DFT results

[HSE] HgAl4Sb4Te (Cm): unit-cell volume = 607.6 Å³, number of atoms in the cell = 20, volume per atom = 30.38 Å³